Computed values

At the r2SCAN level, Sc4Ni2RuIn (R-3m, #166) shows a unit-cell volume (hexagonal axes) of 422.2 Å³ and a number of formula units Z of 3.

At the HSE06 level, GaAl3AsP2Bi (Cm, #8) shows a unit-cell volume of 377.4 Å³ and a number of formula units Z of 2.

According to PET-OMat-S+D3(BJ) (machine-learned potential), WMo3S6Se2 (P-6m2, #187) has a unit-cell volume (12 atoms) of 216.7 Å³.

At the r2SCAN+rVV10 level, Np2O2IBr (P4mm) shows a unit-cell volume of 136.1 Å³, a number of atoms in the cell of 6 and a volume per atom of 22.69 Å³.

According to r2SCAN, B2 NiGa has a unit-cell volume (Z = 1) of 23.84 Å³.

At the SevenNet-l3i5 (machine-learned potential) level, Cr2InB2 (Cmmm) shows a unit-cell volume of 113.4 Å³ and a number of atoms in the cell of 10.

At the HSE06 level, Hf2Mo3 (R-3m, #166) shows a unit-cell volume (hexagonal axes, Z = 3) of 263.8 Å³.

At the SevenNet-l3i5 (machine-learned potential) level, Mg2SnTiO6 (P4mm, #99) shows a unit-cell volume of 135.9 Å³, a number of formula units Z of 1 and a volume per atom of 13.59 Å³.

At the r2SCAN+rVV10 level, cadmium silicon phosphide (Pmc21, #26) shows a unit-cell volume of 168.8 Å³, a number of formula units Z of 2 and a volume per atom of 21.10 Å³.

According to r2SCAN+rVV10, TaMoN (P4/nmm, #129) has a unit-cell volume of 73.97 Å³ and a number of formula units Z of 2.

According to r2SCAN, CsNaCdO2 (Pnma, #62) has a unit-cell volume of 367.4 Å³ and a number of atoms in the cell of 20.

According to r2SCAN+rVV10, RbAu3Se2 (P-3m1) has a unit-cell volume of 167.2 Å³, a number of formula units Z of 1 and a volume per atom of 27.86 Å³.

According to r2SCAN, Mg3Zn3S2Te4 (P1, #1) has a unit-cell volume of 329.1 Å³, a number of atoms in the cell of 12 and a volume per atom of 27.43 Å³.

According to revPBE, Rb2NaCoF6 (Fm-3m, #225) has a unit-cell volume (40 atoms) of 676.6 Å³ and a volume per atom of 16.91 Å³.

At the PET-OMAD-S (machine-learned potential) level, ordered PtAs0.5P1.5 (P21, #4) shows a unit-cell volume (12 atoms) of 192.0 Å³.

At the rVV10 level, rhombohedral tungsten disulphide shows a unit-cell volume (hexagonal axes, Z = 3) of 167.1 Å³.